First-principles data

## Ag₃Ge (Pm-3m)
HSE results
unit cell volume: 70.50 Å³
number of atoms in the cell: 4

## W₂Nb₂C₃ (I4/mmm)
GGA-PBEsol results
unit cell volume: 164.9 Å³
number of formula units Z: 2

## Co₃Sn₂Se₂ (R-3m)
r²SCAN results
unit cell volume (hexagonal axes, Z = 3): 346.9 Å³

## Rb₂PtSi₂ (P-3m1)
LAK results
unit cell volume (5 atoms): 205.1 Å³

## Aurivillius-phase SBTi (Cmc2₁)
r²SCAN results
unit cell volume (Z = 4): 1227 Å³

## Rh5Ni (Cmmm)
r²SCAN results
unit cell volume: 159.1 Å³
number of formula units Z: 2
volume per atom: 13.26 Å³

## BeMgGe2As4 (I-42m)
BEEF-vdW results
unit cell volume (Z = 2): 369.9 Å³

## Pt₇Pd₂ (P-31m)
r2SCAN+rVV10 results
unit cell volume: 135.0 Å³
number of formula units Z: 1

## NbMoS₄ (C2/m)
r2SCAN+rVV10 results
unit cell volume: 451.9 Å³
number of formula units Z: 4

## ZnSiN2 (Pmc21)
HSE results
unit cell volume: 82.08 Å³
number of atoms in the cell: 8
volume per atom: 10.26 Å³

## Ti₃Rh₂Pd₂ (C2/m)
r²SCAN results
unit cell volume (Z = 2): 209.9 Å³

## Si₂O₃NH (P3₁)
r2SCAN+rVV10 results
unit cell volume (21 atoms): 232.9 Å³

## KMnBr3 (Pnma)
r2SCAN+rVV10 results
unit cell volume: 556.6 Å³
number of formula units Z: 4
volume per atom: 27.83 Å³

## Ni3Fe3O8 (Imma)
r2SCAN+U results
unit cell volume (56 atoms): 576.2 Å³

## ordered Mg₀.₅Zn₀.₅O (P4/mmm)
GGA-PBE results
unit cell volume (4 atoms): 40.36 Å³
volume per atom: 10.09 Å³

## potassium trifluorochromate(II) (Pnma)
HSE results
unit cell volume (20 atoms): 299.6 Å³
volume per atom: 14.98 Å³

## OsZn₄ (P-3m1)
GGA-PBEsol results
unit cell volume (5 atoms): 69.15 Å³
volume per atom: 13.83 Å³

## AuAg₃ (Cmcm)
SevenNet-l3i5 (machine-learned potential) results
unit cell volume: 289.4 Å³
number of atoms in the cell: 16

## Zr4C2BiP (P-6m2)
r²SCAN results
unit cell volume (8 atoms): 138.4 Å³

## Ca₂Sn₂AsP (P4mm)
optB88-vdW results
unit cell volume: 164.0 Å³
number of formula units Z: 1
volume per atom: 27.34 Å³

## Ba₃ZrTi₂O₉ (Cmm2)
rigid-ion Morse (force field) results
remark: doubtful
unit cell volume: 404.0 Å³
number of formula units Z: 2
volume per atom: 13.47 Å³

## Pb2ZrTiO6 (P4/mmm)
MACE-MPA-0 (machine-learned potential) results
unit cell volume: 137.8 Å³
number of atoms in the cell: 10

## TaNi₃ (Pm-3m)
OFR2 results
unit cell volume (Z = 1): 48.16 Å³

## TiSnPtTe₆ (Cm)
rev-vdW-DF2 results
unit cell volume: 510.7 Å³
number of formula units Z: 2
volume per atom: 28.37 Å³